DFT results

Within r²SCAN, Sr3Ni6Zn2Ge (P-3m1) is found to have a net moment of 0.00 μB per formula unit.
rhombohedral CoMnF6 (cobalt manganese fluoride) (R-3, no. 148) was studied in GGA-PBEsol, where its net moment equals 0.00 μB per formula unit.
orthorhombic Sc4Bi3Se (scandium bismuth selenide) (Cmmm, no. 65) was studied in r2SCAN+rVV10, where its net moment equals 0.00 μB per formula unit.
rhombohedral LaB3O6 (R3, no. 146) was studied in HSE, where its net moment equals 0.00 μB per formula unit.
Within r²SCAN, cubic YOF (F-43m, no. 216) is found to have a net moment of 0.00 μB per formula unit.
Within r2SCAN+rVV10, orthorhombic OsP (osmium phosphide) (Pnma, no. 62) is found to have a net moment of 0.00 μB per formula unit.
tetragonal BeAl2Te4 (beryllium aluminum telluride) (I-4, no. 82) was studied in r2SCAN+rVV10, where its net moment equals 0.00 μB per formula unit.
hexagonal RaTiO3 (radium titanium oxide) (P63/mmc, no. 194) was studied in r2SCAN+rVV10, where its net moment equals 0.00 μB per formula unit.
Within GGA-PBEsol, orthorhombic CoNiAg14 intermetallic (Cmmm, no. 65) (remark: another spin order may be lower) is found to have a net moment of 1.39 μB per formula unit.
Within r²SCAN, RbBiSe2 (R-3m) is found to have a net moment of 0.00 μB per formula unit.
Sc3B2CHF (P3m1) was studied in r²SCAN, where its net moment equals 0.00 μB per formula unit.
Within r2SCAN+U, monoclinic Ca3Mo2O7 (calcium molybdenum oxide) (Cc, no. 9) is found to have a net moment of 0.00 μB per formula unit.
AlB2P3 (Imm2) was studied in r²SCAN, where its net moment equals 0.00 μB per formula unit.
tetragonal YMnSb2 (yttrium manganese antimonide) (P4/nmm, no. 129) was studied in GGA-PBEsol, where its net moment equals 0.00 μB per formula unit.
Within r2SCAN+rVV10, MnCrTe3 (R-3) is found to have a net moment of 7.03 μB per formula unit.
hexagonal Hf3Zr3FeSn2 intermetallic (P-62m, no. 189) was studied in r²SCAN, where its net moment equals 0.00 μB per formula unit.
Within r²SCAN, stannite SnMnCu2Se4 (I-42m, no. 121) (remark: other calculations of this phase find no net moment) is found to have a net moment of 4.99 μB per formula unit.
Within r2SCAN+rVV10, orthorhombic HgCsOBr (Cmcm, no. 63) is found to have a net moment of 0.00 μB per formula unit.
Within HSE, orthorhombic Mn3B4 (manganese boride) (Immm, no. 71) is found to have a net moment of 8.84 μB per formula unit.
MnPt2 (Immm) was studied in GGA-PBE, where its net moment equals 0.00 μB per formula unit.
Within r2SCAN+rVV10, Nb2VS4 (Pmmn) is found to have a net moment of 0.00 μB per formula unit.
tetragonal CrSbO4 (I-4m2, no. 119) was studied in r2SCAN+U, where its net moment equals 0.00 μB per formula unit.
Within r2SCAN+rVV10, Li2AgBiBr6 (C2) is found to have a net moment of 0.00 μB per formula unit.
FeRhPtAu5 (Pmm2) was studied in SOGGA (remark: another spin order may be lower), where its net moment equals 4.21 μB per formula unit.